Computed values

| formula | symmetry | method | remark | result |
|---|---|---|---|---|
| orthorhombic aluminum selenide | Cmc2_1 | rVV10 | - | cell volume 474.9 Å³; number of atoms in the cell 20; volume per atom 23.75 Å³ |
| barite-type rubidium perchlorate | - | r2SCAN+rVV10 | - | unit cell volume 381.8 Å³; number of formula units Z 4; volume per atom 15.91 Å³ |
| chalcopyrite cadmium silicon arsenide | - | AM05 | - | volume of the conventional unit cell 382.1 Å³; number of atoms in the cell 16 |
| cubic Pd2TlY | Fm-3m | r2SCAN | - | unit cell volume (Z = 4) 314.2 Å³; volume per atom 19.64 Å³ |
| tetragonal magnesium sulfide | P4/nmm | MACE-MPA-0+D3(BJ) (machine-learned potential) | doubtful: it relaxed to a cell whose proportions differ from the given one's by over 8% | unit cell volume (4 atoms) 74.34 Å³ |
| hexagonal germania | - | HSE06 | - | unit-cell volume (Z = 3) 126.6 Å³; volume per atom 14.07 Å³ |
| monoclinic Bi4IO4P | C2/m | SevenNet-l3i5 (machine-learned potential) | - | unit cell volume 409.3 Å³; number of atoms in the cell 20; volume per atom 20.47 Å³ |
| tetragonal Bi2Pt2ScY | P-4m2 | PET-OMat-S (machine-learned potential) | - | cell volume V (Z = 1) 146.7 Å³ |